DFT results

We ran r2SCAN+rVV10 shifted to the HSE06 gap on tetragonal PdCs2Br2F4 [I4/mmm, #139] and found that its zero-frequency electronic refractive index is 2.32, its clamped-ion dielectric permittivity ε(∞) is 5.36, its double refraction at long wavelengths is 1.310, its birefringence value (Δn) at λ = 589 nm is 6.129 and its photon energy hν at the 1 per micron onset of direct absorption is 1.92 eV.

We ran DFT-r2SCAN on trigonal GdRb3Sb2O6 [P-3m1, #164] and found that its hole effective mass in the ab plane is 0.95 m0 and its effective hole mass along the crystallographic c axis is 1.5 m0.

When interstitial H in BaS3 [P-421m] is calculated with DFT-HSE06, the (+1/0) thermodynamic transition level above the valence band edge is 0.96 eV, the (+1/0) thermodynamic transition level below the conduction band edge is 1.51 eV, the (0/-1) thermodynamic transition level above the valence band edge is 1.05 eV and the (0/-1) thermodynamic transition level below the conduction band edge is 1.42 eV.

We ran HSE06+D3(BJ) on VS2 [Cmcm] and found that its max. atomic spin moment ms is 1.076 μB.

We ran DFT-r2SCAN on rhombohedral Ir3La [R-3m, #166] and found that its bulk modulus B is 197 GPa.

When monoclinic MgCu2SiSeS3 [Cm, #8] is calculated with DFT-r2SCAN (remark: signs depend on the cell's orientation), the piezoelectric coefficient d11 is 0.2 pC/N, the piezoelectric coefficient d12 is 0.1 pC/N, the piezoelectric coefficient d13 is -0.3 pC/N, the piezoelectric coefficient d15 is 4.8 pC/N, the piezoelectric coefficient d24 is -3.0 pC/N and the piezoelectric coefficient d26 is -1.1 pC/N.

We ran DFT-HSE06 on Gd2W2O9 [P-1] and found that its calculated E_gap is 4.5 eV.

When AgAlO2 [P63/mmc] is calculated with PBEsol, with HSE06's band energies, the acoustic-phonon resistivity share ρac/ρ for electrons (nearest 5%) is 25 %, the momentum relaxation time τm of electrons is 36 fs, the electron mobility along the highest-mobility axis (full matrix elements) is 220 cm²/Vs, the absolute value of the Seebeck coefficient S at n = 10¹⁸ cm⁻³ (n-type, same model) is 390 uV/K, the electron density-of-states effective mass (HSE06) is 0.64 m0 and the in-plane (basal) mobility of electrons in a uniaxial crystal is 71 cm²/Vs.